Ag2Ga2Te3Se in C2 by HSE06 + spin-orbit coupling → undoped electrical conductivity over relaxation time along the best-conducting direction at 600 K 5.2e-05 ×10¹⁸ per Ω m s, undoped electrical conductivity over relaxation time along the best-conducting direction at 900 K 0.0037 ×10¹⁸ per Ω m s, undoped σ/τ along the second-best conducting axis at 600 K 4.7e-05 ×10¹⁸ per Ω m s, undoped σ/τ along the second-best conducting axis at 900 K 0.0034 ×10¹⁸ per Ω m s, intrinsic conductivity per relaxation time σ/τ at 600 K along the least conductive axis 4.4e-05 ×10¹⁸ per Ω m s, intrinsic conductivity per relaxation time σ/τ at 900 K along the least conductive axis 0.0032 ×10¹⁸ per Ω m s
Ag3Se2TaTe2 in Cmm2 by r2SCAN + spin-orbit coupling → ratio of electrical conductivity to relaxation time at 900 K without doping 0.0011 ×10¹⁸ per Ω m s
O6Pt3Zn in Cmmm by HSE06 + spin-orbit coupling → ratio of electrical conductivity to relaxation time at 600 K without doping 0.00034 ×10¹⁸ per Ω m s, ratio of electrical conductivity to relaxation time at 900 K without doping 0.023 ×10¹⁸ per Ω m s
O4PdZn2 in Imma by r2SCAN + spin-orbit coupling (remark: The undoped crystal's own electrons and holes change the coefficient by 10 μV/K or more up to 10¹⁸ per cm³ at 300 K, up to 10²⁰ at 600 K and up to 10²⁰ at 900 K, and the second set's often at heavier doping and lower temperature too. Those values, of which some even have their sign reversed, hang on the gap, and on giving electrons and holes the same relaxation time. r2SCAN usually makes a gap too narrow. HSE06 gives these bands a gap of 1.53 eV) → a-axis electrical conductivity per relaxation time σ/τ of the undoped material at 300 K 0.019 ×10¹⁸ per Ω m s, a-axis electrical conductivity per relaxation time σ/τ of the undoped material at 600 K 0.71 ×10¹⁸ per Ω m s, a-axis electrical conductivity per relaxation time σ/τ of the undoped material at 900 K 3.5 ×10¹⁸ per Ω m s, ratio of b-axis electrical conductivity to relaxation time at 300 K without doping 0.010 ×10¹⁸ per Ω m s, ratio of b-axis electrical conductivity to relaxation time at 600 K without doping 0.40 ×10¹⁸ per Ω m s, ratio of b-axis electrical conductivity to relaxation time at 900 K without doping 1.8 ×10¹⁸ per Ω m s
Ba5Bi2OTe in P4/mmm by r2SCAN + spin-orbit coupling (remark: The undoped crystal's own electrons and holes change the coefficient by 10 μV/K or more up to 10¹⁸ per cm³ at 600 K and up to 10¹⁹ at 900 K, and the second set's often at heavier doping and lower temperature too. Those values hang on the gap, and on giving electrons and holes the same relaxation time. r2SCAN usually makes a gap too narrow) → a-axis electrical conductivity per relaxation time σ/τ of the undoped material at 300 K 0.013 ×10¹⁸ per Ω m s, a-axis electrical conductivity per relaxation time σ/τ of the undoped material at 600 K 0.36 ×10¹⁸ per Ω m s, a-axis electrical conductivity per relaxation time σ/τ of the undoped material at 900 K 1.4 ×10¹⁸ per Ω m s, undoped conductivity σ along lattice vector c divided by scattering time τ at 300 K 0.0011 ×10¹⁸ per Ω m s, undoped conductivity σ along lattice vector c divided by scattering time τ at 600 K 0.027 ×10¹⁸ per Ω m s, undoped conductivity σ along lattice vector c divided by scattering time τ at 900 K 0.11 ×10¹⁸ per Ω m s
C3Sc4 in I-43d by HSE06 + spin-orbit coupling → ratio of electrical conductivity to relaxation time at 600 K without doping 0.00047 ×10¹⁸ per Ω m s, ratio of electrical conductivity to relaxation time at 900 K without doping 0.026 ×10¹⁸ per Ω m s
Ge5Te4Se in C2/m by r2SCAN + spin-orbit coupling (remark: The undoped crystal's own electrons and holes change the coefficient by 10 μV/K or more up to 10¹⁸ per cm³ at 300 K, up to 10¹⁹ at 600 K and up to 10²⁰ at 900 K, and the second set's often at heavier doping and lower temperature too. Those values hang on the gap, and on giving electrons and holes the same relaxation time. r2SCAN usually makes a gap too narrow. HSE06 gives these bands a gap of 0.28 eV) → ratio of electrical conductivity to relaxation time at 300 K without doping 0.72 ×10¹⁸ per Ω m s, ratio of electrical conductivity to relaxation time at 600 K without doping 4.4 ×10¹⁸ per Ω m s, ratio of electrical conductivity to relaxation time at 900 K without doping 12 ×10¹⁸ per Ω m s
MgSnAsP in I212121 by HSE06 + spin-orbit coupling → a-axis electrical conductivity per relaxation time σ/τ of the undoped material at 900 K 0.00011 ×10¹⁸ per Ω m s, ratio of b-axis electrical conductivity to relaxation time at 900 K without doping 0.00011 ×10¹⁸ per Ω m s, undoped conductivity σ along lattice vector c divided by scattering time τ at 900 K 0.00011 ×10¹⁸ per Ω m s